Crystal & Space group & Method & Remark & Result \\
\hline
NbCu$_{2}$O$_{3}$ & P4/nmm & DFT-r2SCAN & - & cell volume V 129.5 Å³; number of formula units Z 2 \\
Na3LuBr6 & R3 & DFT-r2SCAN & - & volume of the unit cell (hexagonal axes) 907.5 Å³; number of formula units Z 3 \\
KNO3 & R3m & PET-MAD-S 1.6+D3(BJ) (machine-learned potential) & doubtful: it relaxed to a cell whose proportions differ from the given one's by over 8% & cell volume V (hexagonal axes) 216.2 Å³; number of atoms in the cell 15; volume per atom 14.42 Å³ \\
Ag2PdO2 & Immm & PET-OMat-S (machine-learned potential) & - & cell volume (Z = 2) 137.4 Å³ \\
Zn6S2Te3Se & P1 & Stillinger-Weber (force field) & - & volume of the conventional unit cell 295.6 Å³; number of atoms in the cell 12 \\
RuBaN$_{3}$ & Pmc2$_{1}$ & DFT-r2SCAN & - & cell volume V (10 atoms) 182.9 Å³; volume per atom 18.29 Å³ \\
TiBa$_{2}$PoO$_{6}$ & R$\bar{3}$ & DFT-HSE06 & - & volume of the unit cell (hexagonal axes, 30 atoms) 438.9 Å³ \\
Cd2AlIn3Se8 & R-3m & DFT-HSE06 & - & volume of the unit cell (hexagonal axes) 1079 Å³; number of atoms in the cell 42 \\
ordered Ta$_{2}$In$_{0.5}$Ga$_{0.5}$ & C2/m & DFT-r2SCAN & - & unit cell volume 216.7 Å³; number of atoms in the cell 12 \\
Al$_{2}$Cu & P$\bar{3}$m1 & MACE-MPA-0 (machine-learned potential) & - & unit cell volume 44.16 Å³; number of atoms in the cell 3 \\
GaTlPAs & Pmm2 & DFT-PBEsol & - & volume of the unit cell (4 atoms) 99.00 Å³ \\
TiPdGe & P-62m & r2SCAN+SOC & - & unit cell volume (Z = 3) 139.9 Å³ \\
ZnAgCu$_{2}$ & P4mm & PET-MAD-S 1.6 (machine-learned potential) & - & unit-cell volume (4 atoms) 53.85 Å³; volume per atom 13.46 Å³ \\
MoTi$_{3}$C$_{2}$N$_{2}$ & C2 & PET-OMAD-S (machine-learned potential) & - & volume of the conventional unit cell (16 atoms) 155.1 Å³ \\
Al2Ga2P3Sb & Cm & DFT-PBEsol & - & unit cell volume 355.5 Å³; number of atoms in the cell 16; volume per atom 22.22 Å³ \\
IrPtGeSi & Pm & PET-OMAD-S (machine-learned potential) & - & unit cell volume (Z = 2) 120.7 Å³ \\
Ti3Si & Pmmn & MACE-MPA-0 (machine-learned potential) & - & cell volume V 123.8 Å³; number of atoms in the cell 8 \\
ZrHfSi$_{2}$ & P2$_{1}$/m & DFT-PBE & - & cell volume 139.7 Å³; number of formula units Z 2 \\
NaAl3P2Se2 & P-4m2 & r2SCANh & - & cell volume V (8 atoms) 187.1 Å³; volume per atom 23.39 Å³ \\
Pb2STe & C2/m & DFT-PBE & - & volume of the unit cell 748.6 Å³; number of formula units Z 6 \\
In$_{3}$Cu$_{4}$Ni$_{4}$Pd & P3m1 & DFT-r2SCAN & - & unit cell volume (Z = 1) 162.7 Å³; volume per atom 13.56 Å³ \\
IrRh2Te3S6 & C2/m & DFT-HSE06 & - & cell volume 502.9 Å³; number of formula units Z 2 \\
corundum-type Ti$_{2}$O$_{3}$ & - & SevenNet-l3i5 (machine-learned potential) & - & unit cell volume (hexagonal axes, Z = 6) 316.5 Å³ \\
Al$_{7}$Zr$_{2}$Ba$_{2}$ & P$\bar{3}$m1 & DFT-r2SCAN & - & volume of the unit cell 322.5 Å³; number of atoms in the cell 11 \\
InB$_{7}$N$_{8}$ & Cmm2 & PBE+D3(BJ) & - & conventional cell volume 315.5 Å³; number of atoms in the cell 32 \\
CoTi & Pm-3m & optB86b-vdW & - & unit-cell volume (2 atoms) 25.67 Å³; volume per atom 12.83 Å³ \\
PbSnS$_{2}$ & R$\bar{3}$m & MACE-MPA-0 (machine-learned potential) & - & unit cell volume (hexagonal axes) 314.2 Å³; number of atoms in the cell 12 \\
Hg$_{3}$BrF$_{5}$ & Cm & r2SCAN+D4 & - & volume of the conventional unit cell (18 atoms) 302.8 Å³ \\
NbRbBr$_{6}$ & F$\bar{4}$3m & HSEsol & - & unit-cell volume (32 atoms) 1160 Å³; volume per atom 36.24 Å³ \\
AgCu$_{2}$ & Fd$\bar{3}$m & DFT-r2SCAN & - & cell volume 325.1 Å³; number of formula units Z 8 \\
AlZn$_{7}$ & Fm$\bar{3}$m & DFT-r2SCAN & - & cell volume V (Z = 4) 468.8 Å³ \\
Ga3Sn & Pm-3m & DFT-PBEsol & - & cell volume V 80.71 Å³; number of atoms in the cell 4 \\